Simulation summary

N12 run on SrAu2Sn2 (No. 129) finished: volume of the conventional unit cell (10 atoms) = 247.8 Å³
PET-OMat-S (machine-learned potential) run on pyrolusite (MnO2) (remark: not the ground state) finished: conventional cell volume = 58.58 Å³, number of atoms in the cell = 6
Stillinger-Weber (force field) run on HgZnS2 (P3m1) finished: cell volume V = 89.26 Å³, number of atoms in the cell = 4
r2SCAN meta-GGA run on K2H2TeO5 (No. 2) finished: cell volume (20 atoms) = 279.4 Å³
DFT (PBEsol) run on ordered Zr0.5Ti0.5O2 (No. 51) finished: unit cell volume = 152.9 Å³, number of atoms in the cell = 12, volume per atom = 12.74 Å³
r2SCAN50 run on SrPbO3 (No. 140) finished: unit cell volume = 279.0 Å³, number of formula units Z = 4
EAM (force field) run on Fe6PtNi (No. 187) finished: unit cell volume = 92.97 Å³, number of formula units Z = 1
r2SCAN meta-GGA run on Hf2Zn3Ga3 (No. 47) finished: conventional cell volume = 128.4 Å³, number of atoms in the cell = 8
DFT (PBEsol) run on Zr2Si3C5 (No. 156) finished: unit-cell volume (10 atoms) = 125.8 Å³
r2SCAN+SOC run on Ti5Mg3 (No. 65) finished: volume of the conventional unit cell (Z = 2) = 295.5 Å³
SevenNet-l3i5 (machine-learned potential) run on NbNO (No. 109) finished: cell volume = 163.6 Å³, number of formula units Z = 4
MACE-MPA-0 (machine-learned potential) run on ordered SrTe0.5S0.5 (No. 123) finished: unit-cell volume = 132.7 Å³, number of atoms in the cell = 4, volume per atom = 33.18 Å³
r2SCAN meta-GGA run on Ca5Ir9Sn2B2 (P-6m2) finished: conventional cell volume = 309.4 Å³, number of atoms in the cell = 18, volume per atom = 17.19 Å³
rev-vdW-DF2 run on C10H10AuN2Se8 (No. 2) (remark: doubtful: the cell isn't fully relaxed) finished: unit cell volume (Z = 2) = 932.8 Å³
DFT (PBEsol) run on Li3Cr2MoO6 (No. 12) (remark: doubtful) finished: unit cell volume (Z = 2) = 207.0 Å³
MEAM (force field) run on Si5C3 (No. 215) finished: unit cell volume (8 atoms) = 102.5 Å³
optB88-vdW run on Ca(OH)2 (No. 164) finished: unit cell volume (5 atoms) = 53.65 Å³
r2SCAN meta-GGA run on Bi2Sc4N3 (No. 164) finished: volume of the conventional unit cell = 155.2 Å³, number of atoms in the cell = 9
r2SCAN+rVV10 run on CsI2Br (No. 62) finished: unit-cell volume (Z = 4) = 680.6 Å³
DFT (PBE) run on InCuSe (No. 67) finished: volume of the conventional unit cell = 390.5 Å³, number of formula units Z = 4, volume per atom = 32.54 Å³
r2SCAN meta-GGA run on MgIr3B4 (Cmcm) finished: unit cell volume = 343.7 Å³, number of atoms in the cell = 32
BLYP run on Cs4Ge(P2Se6)2 (No. 29) (remark: it relaxed far from the starting structure) finished: unit cell volume (Z = 4) = 3507 Å³
r2SCAN+rVV10 run on Tl2PbSnF6 (R3) finished: unit cell volume (hexagonal axes) = 572.7 Å³, number of formula units Z = 3, volume per atom = 19.09 Å³
r2SCAN meta-GGA run on In4P3N (No. 215) finished: volume of the conventional unit cell = 183.0 Å³, number of atoms in the cell = 8
MACE-MPA-0 (machine-learned potential) run on wurtzite GaAs (P63mc) finished: volume of the conventional unit cell (4 atoms) = 94.81 Å³
r2SCAN meta-GGA run on Cs2PdHgH6 (No. 139) finished: volume of the conventional unit cell = 360.0 Å³, number of atoms in the cell = 20
SevenNet-0 (machine-learned potential) run on SrFeRuO6 (No. 149) finished: unit cell volume = 124.3 Å³, number of formula units Z = 1
r2SCAN meta-GGA run on Ca3SiO (No. 62) finished: unit cell volume = 415.2 Å³, number of atoms in the cell = 20
OFR2 run on CdIr2Sn2 (P-3m1) finished: cell volume (5 atoms) = 96.00 Å³
PET-MAD-S 1.6 (machine-learned potential) run on TiNbSi4 (No. 38) finished: volume of the unit cell (12 atoms) = 172.7 Å³
HSE06 hybrid DFT run on Mg3Pt2Ag (No. 123) finished: cell volume V = 98.85 Å³, number of atoms in the cell = 6
r2SCAN meta-GGA run on Pt2GeSi (Pmc21) finished: unit cell volume = 126.3 Å³, number of formula units Z = 2